Calculated properties

crystal & symmetry & method & result \\
\hline
Mg$_4$IrPdIn$_2$ & P$\bar{6}$m2, hexagonal & PBEsol & cell volume V 154.5 Å³; number of atoms in the cell 8 \\
GdSi & Pnma, orthorhombic & LAK & cell volume V (8 atoms) 182.2 Å³ \\
ZnO & F-43m & PBEsol & cell volume V 94.28 Å³; number of atoms in the cell 8; volume per atom 11.78 Å³ \\
AlTe & R$\bar{3}$m, rhombohedral & rev-vdW-DF2 & cell volume V (hexagonal axes, Z = 6) 377.8 Å³ \\
MgCu2-type YNi$_2$ & - & vdW-DF-C09 & cell volume V (24 atoms) 347.5 Å³; volume per atom 14.48 Å³ \\
Cr$_3$Si & Pm$\bar{3}$n, cubic & PET-OMat-S (machine-learned potential) & cell volume V (Z = 2) 91.96 Å³ \\
Ti3Ag2 & I4/mmm & r2SCAN & cell volume V 171.4 Å³; number of atoms in the cell 10 \\
Cu$_2$MoTe$_4$ & P$\bar{4}$2m, tetragonal & r2SCAN+rVV10 & cell volume V 197.5 Å³; number of formula units Z 1 \\
BaIn$_2$Sb$_4$ & P2$_1$/c, monoclinic & r2SCAN+rVV10 & cell volume V (14 atoms) 520.5 Å³ \\
Cs$_2$Mg$_3$F$_8$ & C2/m, monoclinic & r2SCAN & cell volume V (26 atoms) 441.2 Å³; volume per atom 16.97 Å³ \\
Nb$_2$AlC MAX phase & P6$_3$/mmc, hexagonal & PET-OMAD-S (machine-learned potential) & cell volume V (Z = 2) 114.7 Å³ \\
La$_2$RuAlO$_6$ & Fm$\bar{3}$m, cubic & LDA & cell volume V 444.1 Å³; number of formula units Z 4; volume per atom 11.10 Å³ \\
Zr$_3$Al$_3$Si$_2$C$_4$ & P$\bar{3}$m1, trigonal & r2SCAN+SOC & cell volume V (12 atoms) 164.1 Å³ \\
Nb & - & PBE & cell volume V (2 atoms) 36.32 Å³ \\
ScMgTl & P6$_3$/mmc, hexagonal & r2SCAN & cell volume V (6 atoms) 133.6 Å³ \\
Al$_4$P$_2$S$_3$ & P$\bar{6}$m2, hexagonal & PET-OMAD-S (machine-learned potential) & cell volume V (9 atoms) 167.0 Å³; volume per atom 18.55 Å³ \\